{"formula": "trigonal WMoSi2C4", "sg": "P3m1", "xc": "r2SCAN meta-GGA", "unit cell volume [Å³]": 91.89, "number of formula units Z": 1, "volume per atom [Å³]": 11.49}
{"formula": "monoclinic W2V2S7Se", "sg": "Pm", "xc": "PBE+D3(BJ)", "unit cell volume [Å³]": 206.7, "number of atoms in the cell": 12, "volume per atom [Å³]": 17.23}
{"formula": "monoclinic BaCmCl5", "sg": "C2/c", "xc": "r²SCAN+rVV10", "unit cell volume [Å³]": 728.6, "number of atoms in the cell": 28}
{"formula": "monoclinic Ag2CdSnSe4", "sg": "Pm", "xc": "r²SCAN+rVV10", "unit cell volume (8 atoms) [Å³]": 221.6, "volume per atom [Å³]": 27.70}
{"formula": "Cd5Hg2Te7", "sg": "R3m", "xc": "HSE06 hybrid DFT", "unit-cell volume (hexagonal axes, 42 atoms) [Å³]": 1484}
{"formula": "Ti4CoNiAl5", "sg": "Pm", "xc": "CHGNet 0.3.0 (machine-learned potential)", "unit cell volume [Å³]": 171.2, "number of atoms in the cell": 11}
{"formula": "monoclinic AlBiO3", "sg": "C2/m", "xc": "AM05", "cell volume [Å³]": 244.9, "number of atoms in the cell": 20}
{"formula": "orthorhombic Pd2PtTl3", "sg": "Cccm", "xc": "r2SCAN meta-GGA", "unit cell volume (Z = 4) [Å³]": 520.8}